Calculated properties

| crystal | space group | theory | remark | result |
|---|---|---|---|---|
| ZnCd₄S₂Te₃ | R3m | PBEsol | - | unit-cell volume (hexagonal axes) 869.7 Å³; number of formula units Z 3; volume per atom 28.99 Å³ |
| Li2ZrN2 | P-3m1 | r2SCAN | - | unit-cell volume (Z = 1) 50.55 Å³; volume per atom 10.11 Å³ |
| Sc₂CoAg | P4/mmm | PET-OMat-S (machine-learned potential) | doubtful: it relaxed to a cell whose proportions differ from the given one's by over 8% | unit-cell volume 71.47 Å³; number of atoms in the cell 4 |
| Mg₂TiB₄O | R3̄m | PBE | - | unit-cell volume (hexagonal axes) 223.9 Å³; number of formula units Z 3 |
| rock-salt GaN | Fm-3m | r2SCAN | - | unit-cell volume 75.06 Å³; number of formula units Z 4 |
| orthorhombic copper cadmium germanium sulfide | - | r2SCAN+D3 | - | unit-cell volume (Z = 2) 311.4 Å³ |
| hafnium nitride bromide | P4/nmm | r2SCAN+rVV10 | - | unit-cell volume (6 atoms) 113.9 Å³ |
| Sc₂GaAlO₆ | R3 | PBEsol | - | unit-cell volume (hexagonal axes) 309.5 Å³; number of formula units Z 3 |
| NH₄I | Imm2 | mBEEF | - | unit-cell volume 197.5 Å³; number of atoms in the cell 12 |
| Li₄In₂GaAs | C2/m | PBEsol | - | unit-cell volume (Z = 2) 275.6 Å³; volume per atom 17.23 Å³ |
| ordered NiSb₀.₅P₀.₅ | Pbcm | r2SCAN+rVV10 | - | unit-cell volume (16 atoms) 232.5 Å³; volume per atom 14.53 Å³ |
| Fe₂RuAl₆ | C222 | r2SCAN | - | unit-cell volume (Z = 2) 239.6 Å³ |
| La₂Rh₃Ge | R3̄m | r2SCAN | - | unit-cell volume (hexagonal axes) 341.5 Å³; number of formula units Z 3 |
| TaNb₂Os₄Ir | Cmmm | r2SCAN | - | unit-cell volume (16 atoms) 248.6 Å³ |
| magnesium metavanadate | C2/m | HSE06 | - | unit-cell volume 237.9 Å³; number of atoms in the cell 18; volume per atom 13.22 Å³ |
| TiWCr₂ | Fm3̄m | r2SCAN | - | unit-cell volume (16 atoms) 217.0 Å³ |
| HfTaGa | P4/nmm | LDA | - | unit-cell volume 106.1 Å³; number of atoms in the cell 6 |
| K₃TaSe₄ | Pmn2₁ | r2SCAN+rVV10 | - | unit-cell volume (16 atoms) 601.9 Å³ |
| Li₂CdTe₂ | R3m | r2SCAN+rVV10 | - | unit-cell volume (hexagonal axes) 415.1 Å³; number of atoms in the cell 15 |
| LiMnAs2O7 | P1 | r2SCAN+U | - | unit-cell volume (11 atoms) 127.7 Å³ |
| tetragonal barium titanate | P4mm | PBE | - | unit-cell volume 67.52 Å³; number of atoms in the cell 5 |
| Ba2Au4AlGaGe2 | C222 | PET-OMat-S (machine-learned potential) | - | unit-cell volume 477.9 Å³; number of atoms in the cell 20 |
| HfMn₂Al₅ | I4/mmm | r2SCAN | - | unit-cell volume 242.7 Å³; number of formula units Z 2 |
| TeSe | P1 | r2SCAN-L | doubtful: it relaxed to a cell whose proportions differ from the given one's by over 8% | unit-cell volume 193.5 Å³; number of atoms in the cell 6 |